[DFT-HSE06] monoclinic BaAlNbO₅ (space group C2/c), Ti atom occupying a Nb lattice site: (+1/+2) charge transition level above the VBM = 1.03 eV, (+1/+2) charge transition level below the CBM = 3.45 eV, (−1/+1) charge transition level above the VBM = 1.29 eV, (−1/+1) charge transition level below the CBM = 3.19 eV
[DD-RSH-CAM] orthorhombic InAsS₃ (space group Pnma), Mg atom occupying an In lattice site: (−1/+1) charge transition level above the VBM = 0.92 eV, (−1/+1) charge transition level below the CBM = 0.95 eV
[DFT-HSE06] rhombohedral CdGaSbSe (space group R3m), Ga vacancy (remark: further charges may be stable): (−1/+1) charge transition level above the VBM = 0.11 eV, (−1/+1) charge transition level below the CBM = 0.86 eV, (−2/−1) charge transition level above the VBM = 0.64 eV, (−2/−1) charge transition level below the CBM = 0.33 eV
[DFT-HSE06] Cu2ZnSnS4 (space group I-4), Li on Zn's site: (−1/0) charge transition level above the VBM = 0.06 eV, (−1/0) charge transition level below the CBM = 1.25 eV
[r2SCAN+rVV10 with HSE06 band edges] monoclinic Cd₂AsCl₂ (space group P2₁/c), H interstitial: (−1/+1) charge transition level above the VBM = 0.79 eV, (−1/+1) charge transition level below the CBM = 1.11 eV
[DFT-HSE06] MgHgO2 (space group R-3m), O vacancy (remark: further charges may be stable): (0/+1) charge transition level above the VBM = 1.41 eV, (0/+1) charge transition level below the CBM = 1.80 eV
[DFT-HSE06] zinc-blende CdTe (space group F-43m), I on Te's site next to a vacancy of Cd: (−1/+1) charge transition level above the VBM = 0.31 eV, (−1/+1) charge transition level below the CBM = 1.20 eV
[DFT-HSE06] cubic TaRuAs (space group F4̄3m), N atom occupying an As lattice site: (−4/−3) charge transition level above the VBM = 1.19 eV, (−4/−3) charge transition level below the CBM = 0.14 eV
[DFT-r2SCAN] A-lanthanum sesquioxide, N atom occupying an O lattice site neighboring an O vacancy (remark: N_O–v_O(+7) has rearranged away from the named sites; N_O–v_O(+7) may not be converged; N_O–v_O(+6) has rearranged away from the named sites; N_O–v_O(+6) may not be converged; a level of N_O–v_O may be missing): (+6/+7) charge transition level above the VBM = 0.02 eV
[DFT-HSE06] triclinic Li₄WO₅ (space group P1̄), F atom occupying an O lattice site, Wyckoff site 2i, x = 0.28, y = 0.01, z = 0.25 (remark: further charges may be stable): (−1/+1) charge transition level above the VBM = 4.16 eV, (−1/+1) charge transition level below the CBM = 0.90 eV
[DFT-HSE06] orthorhombic Bi₂O₂(TeO₃) (space group Aem2), Te vacancy (remark: further charges may be stable): (+1/+2) charge transition level above the VBM = 1.26 eV, (+1/+2) charge transition level below the CBM = 1.88 eV, (−1/+1) charge transition level above the VBM = 1.54 eV, (−1/+1) charge transition level below the CBM = 1.60 eV, (−4/−1) charge transition level above the VBM = 1.70 eV, (−4/−1) charge transition level below the CBM = 1.44 eV
[DFT-HSE06] wurtzite beryllium monoxide (space group P6₃mc), F atom occupying an O lattice site neighboring a Li atom occupying a Be lattice site: (0/+1) charge transition level above the VBM = 0.22 eV, (0/+1) charge transition level below the CBM = 9.35 eV, (−2/0) charge transition level above the VBM = 8.55 eV, (−2/0) charge transition level below the CBM = 1.03 eV